Calculated properties

TPSS predicts that HfZrB2 [P4/mmm] has a formation enthalpy of -0.43 eV atom⁻¹.
DFT (r2SCAN) predicts that Fe5CoPt4 [Pmmm] has a formation enthalpy of -0.27 eV atom⁻¹.
DFT (r2SCAN) gives disodium tellurate [Pbcn] a formation enthalpy of -1.58 eV atom⁻¹. Experimentally, Na2TeO4 (phase not stated) has a formation enthalpy of -1309 kJ/mol.
DFT (r2SCAN) predicts that a randomly substituted solid solution of GexTi1−xO2 (x = 0.5) [P4_2/mnm] has a formation enthalpy of -2.54 eV atom⁻¹.
DFT (r2SCAN) gives Mg5In6Sn [Immm] a formation enthalpy of -0.09 eV atom⁻¹.
hybrid DFT (HSE06) gives Mg2Bi2O7 [C2/m] a formation enthalpy of -1.33 eV atom⁻¹.
r²SCAN+rVV10 predicts that Tl6OSe2 [C2/m] has a formation enthalpy of -0.47 eV atom⁻¹.
PET-OMat (a learned potential that was trained on PBE), at its own relaxed structure and not DFT's gives Cr5Ge3 [I4/mcm] a formation enthalpy of 0.01 eV atom⁻¹.
DFT (r2SCAN) predicts that Hf2TaC2N [Immm] has a formation enthalpy of -1.23 eV atom⁻¹.
optB88-vdW gives LiBaB9O15 [R-3c] a formation enthalpy of -2.71 eV atom⁻¹.
DFT (r2SCAN) predicts that Cs2NaNpF6 [Fm-3m] has a formation enthalpy of -3.40 eV atom⁻¹.
DFT (r2SCAN) gives Cr5SiB2 [I4/mcm] a formation enthalpy of -0.27 eV atom⁻¹.